Simulation summary

When AlSb is calculated with DFT (r2SCAN), the fixed-lattice el-ph contribution to dE_g/dT at 300 K is -0.37 meV/K, the fixed-lattice el-ph contribution to ΔEg(ZPR) is -54 meV and the vibrational correction to the static bandgap at 300 K without lattice expansion is -133 meV.
We ran DFT (r2SCAN) on GaAlO₃ (R32) and found that its bandgap temperature coefficient dE_g/dT at 300 K is -0.81 meV/K, its zero-point renormalization of the band gap is -668 meV, its band gap renormalization at 300 K is -780 meV, its change in band gap from 0 to 300 K is -112 meV and its average high-frequency dielectric constant ε∞ is 3.50.
We ran DFT (r2SCAN) on GeS₂ (I4̄2d) and found that its lattice dilation term of the bandgap temperature coefficient at 300 K is 0.14 meV/K, its zero-point lattice expansion (ZPLE) contribution to the band gap ZPR is 16 meV and its ΔEg(300 K) from thermal expansion (incl. zero-point) is 59 meV.
We ran DFT (r2SCAN) on BaSe₂ (C2/c) and found that its fixed-lattice el-ph contribution to dE_g/dT at 300 K is -0.90 meV/K, its fixed-lattice el-ph contribution to ΔEg(ZPR) is -139 meV and its vibrational correction to the static bandgap at 300 K without lattice expansion is -332 meV.
We ran DFT (r2SCAN) on Ga₇AlP₈ (F4̄3m) and found that its fixed-lattice el-ph contribution to dE_g/dT at 300 K is -0.31 meV/K, its fixed-lattice el-ph contribution to ΔEg(ZPR) is -73 meV and its vibrational correction to the static bandgap at 300 K without lattice expansion is -133 meV.